First-principles data

formula  space group  system  method  remark  result  expt.
La3YAg2  Pmc2_1  -  r²SCAN  -  resistivity times mean free path along worst axis 36.5 ×10⁻¹⁶ Ω m²  -
CaAcPS  R3m  -  HSE06  -  calculated band gap 1.6 eV  -
LiGaSiF6  P312  -  r²SCAN  -  energy above hull 73 meV/atom; cohesive energy 4.58 eV/atom; density 3.00 g/cm³  -
SrBi6V4O20  P-1  valence-band holes  r²SCAN+SOC  -  highest power factor over relaxation time (300 K) 8.4 ×10¹⁰ W/(m K² s); highest power factor over relaxation time (600 K) 8.0 ×10¹⁰ W/(m K² s); highest power factor over relaxation time (900 K) 7.8 ×10¹⁰ W/(m K² s)  -
thallium(I) hexafluoroantimonate  R-3m  negative charge carriers (e⁻)  r²SCAN+SOC  -  Seebeck coefficient at 900 K (doping 1e+18 per cm³) -727 μV/K; Seebeck coefficient at 900 K (doping 1e+19 per cm³) -528 μV/K; Seebeck coefficient at 900 K (doping 1e+20 per cm³) -332 μV/K; Seebeck coefficient at 900 K (doping 1e+21 per cm³) -149 μV/K  -
Sc4PtNi2Ga  R-3m  -  HSE12s  -  volume 17 Å³/atom  -
wurtzite AlN  P63mc  B on Al's site next to Y on Al's site  PBE0  -  binding energy (positive if they attract) (B_Al(+1) + Y_Al(0) → B_Al–Y_Al(+1)) 0.76 eV; binding energy (positive if they attract) (B_Al(0) + Y_Al(0) → B_Al–Y_Al(0)) 0.42 eV  -
C15H17N3O4S  P21  -  r²SCAN+rVV10  -  electron density of states mass 21 m_e; effective density of conduction states at 300 K 2.3e+21 per cm³; distance to the next conduction band 0.00 eV; hole mass 11 m_e; hole density of states mass 6.8 m_e; effective density of valence states at 300 K 4.5e+20 per cm³  -
iron(II) orthosilicate olivine  -  -  r²SCAN+U  -  vibrational free energy (50 K) 76 meV/atom; vibrational free energy (100 K) 75 meV/atom; vibrational free energy (200 K) 67 meV/atom; vibrational free energy (298 K) 52 meV/atom; vibrational free energy (600 K) -28 meV/atom; vibrational free energy (1000 K) -188 meV/atom  -
Ta3Pt4Cu  Pmmm  on the lattice of Ta3Ru4Cu  r²SCAN  -  mean distance to the nearest neighbour 2.607 Å; mean distance from the Pt site to its first shell of neighbours 2.862 Å  -
TiW2Si6  C222  -  r²SCAN  -  absorption of a small sphere in water (400 to 700 nm) 7.1 μm²/μm³; absorption of a small sphere in water (700 to 1350 nm) 2.7 μm²/μm³  -
β-diboron trioxide  Cmc2_1  temperature: 300, grain: 1  Boltzmann equation in the hybrid HSE06  -  mean lattice thermal conductivity at 300 K by the Boltzmann equation in HSE06 122.36 W/(m K); lattice thermal conductivity in its worst direction at 300 K by the Boltzmann equation in HSE06 111.52 W/(m K); ratio of the best direction's lattice thermal conductivity to the worst's at 300 K by the Boltzmann equation in HSE06 1.15; mean width of the phonons, as a share of their frequency, at 300 K by the Boltzmann equation in HSE06 0.32 %; share of the lattice thermal conductivity that is tunnelling between modes at 300 K by the Boltzmann equation in HSE06 0.30 %; mean lattice thermal conductivity in grains of 1 nm at 300 K by the Boltzmann equation in HSE06 2.78 W/(m K)  B2O3 (amorphous): thermal conductivity = 0.58 W/(m K) (300 K)
lead monosulfide  Pnma  valence-band holes  PBEsol on HSE06 bands+SOC  -  conductivity mass at 300 K (a) 1.2 m_e; conductivity mass at 300 K (b) 0.26 m_e; conductivity mass at 300 K (c) 0.27 m_e  -
clinosafflorite (cobalt diarsenide)  -  -  r²SCAN+rVV10  -  bulk modulus 147 GPa  -
LaAuF6  Fm-3m  -  r²SCAN  without LO-TO splitting  top optical phonon 554 cm-1  -
Nb4C3Cl2  P-3m1  -  r²SCAN+D4  -  volume 14 Å³/atom  -